* La₅S₇ in No. 12: r2SCAN+rVV10 DOS at EF 0.15 per eV per atom
* CrNiPt₆ in No. 123: r²SCAN DOS at EF 1.25 per eV per atom
* BErFe₄ in No. 191: r²SCAN DOS at EF 0.37 per eV per atom
* Au₇GaGe₂ in No. 65: r²SCAN DOS at EF 0.33 per eV per atom
* Ge₃SrZn in No. 107: r²SCAN DOS at EF 0.31 per eV per atom
* Ce₅Ir₄ in No. 62: r²SCAN DOS at EF 1.56 per eV per atom
* CGaMoTa in No. 187: r²SCAN DOS at EF 0.38 per eV per atom
* As₄Pd₆Sr in No. 187: r²SCAN DOS at EF 0.53 per eV per atom
* Mg2Ir12Si7 in P-6: r²SCAN DOS at EF 0.25 per eV per atom
* Cr₉Ti₄ in No. 166: r²SCAN DOS at EF 0.59 per eV per atom
* Nb₂PdSe₆ in No. 12: r2SCAN+rVV10 DOS at EF 0.17 per eV per atom
* Au₄Ba₂Si₃Zn in No. 115: r²SCAN DOS at EF 0.37 per eV per atom
* Fe₂Rh₅Zn in No. 139: r²SCAN DOS at EF 0.69 per eV per atom
* Ni₉SrZn₄ in No. 140: r²SCAN DOS at EF 0.74 per eV per atom
* AlIrTi₆ in No. 38: r²SCAN DOS at EF 0.52 per eV per atom
* Au₄Mg₆Sr in No. 187: r²SCAN DOS at EF 0.46 per eV per atom